Simulation summary

r2SCAN+rVV10 run on Ba2SeI [R-3m, #166] finished: energy of formation = -2.0 eV per atom
PBEsol run on CaSnO3 [Cmcm, #63] finished: energy of formation = -2.3 eV per atom
r2SCAN+rVV10 run on SrHI [P4/nmm] finished: energy of formation = -1.4 eV per atom
r2SCAN+U run on Cs3Ac3PuO8 [R-3m] finished: energy of formation = -2.9 eV per atom
r2SCAN+U run on Cu3MgSi4O12 [P21/m, #11] finished: energy of formation = -2.4 eV per atom
r2SCAN run on LaNiZn2 [Cmcm, #63] finished: energy of formation = -0.4 eV per atom
r2SCAN-L run on Ti5Pd [P4/mmm, #123] finished: energy of formation = -0.2 eV per atom
HSE06 run on KDP-type NH6AsO4 finished: energy of formation = -0.9 eV per atom [measured: formation enthalpy = -1052 kJ/mol (298 K)]
PET-MAD-S 1.6 (machine-learned potential) run on In3Ga2P5 [Imm2] finished: energy of formation = -0.4 eV per atom
r2SCAN run on Nb2Fe3Zn [P63/mmc, #194] finished: energy of formation = -0.1 eV per atom
r2SCAN run on Zr6CrSb2 [P-62m, #189] finished: energy of formation = -0.5 eV per atom
PET-OMat-S+D3(BJ) (machine-learned potential) run on Be2SnZn2S5 [Imm2] finished: energy of formation = -0.8 eV per atom